DFT-r2SCAN predicts that Mg3GeO [Imma] has a volume of the unit cell (Z = 4) of 296.3 Å³ and a volume per atom of 14.82 Å³.

SevenNet-0 (machine-learned potential) gives Al2S3 [Cm] a unit cell volume (20 atoms) of 493.5 Å³.

DFT-r2SCAN gives ScZrAs2 [R-3m] a cell volume V (hexagonal axes, 12 atoms) of 244.1 Å³.

LAK predicts that GaAlN2 [Pmn21] has a unit cell volume of 88.96 Å³ and a number of formula units Z of 2.

MACE-MPA-0 (machine-learned potential) predicts that FePt6Ni [P4/mmm] has a unit cell volume (Z = 1) of 118.1 Å³.

DFT-r2SCAN predicts that Ir2SbAsTe2 [P21] has a unit-cell volume of 254.2 Å³ and a number of formula units Z of 2.

r2SCAN+rVV10 gives Tl3AtBr2 [Immm] a unit cell volume of 463.7 Å³, a number of formula units Z of 2 and a volume per atom of 38.64 Å³.

DFT-r2SCAN gives Ruddlesden-Popper SrLa2Al2O7 a volume of the unit cell (24 atoms) of 289.7 Å³.

SevenNet-l3i5 (machine-learned potential) predicts that CrNiN2 [I-42d] has a conventional cell volume of 163.5 Å³ and a number of formula units Z of 4.

WC gives Au6CdZrS6 [R3] a unit cell volume (hexagonal axes) of 905.8 Å³ and a number of formula units Z of 3.

DFT-PBE gives RhPd [P-6m2] a conventional cell volume (Z = 1) of 29.50 Å³.

r2SCAN+rVV10 gives YRu3P4 [Pc] a unit cell volume (Z = 4) of 504.0 Å³.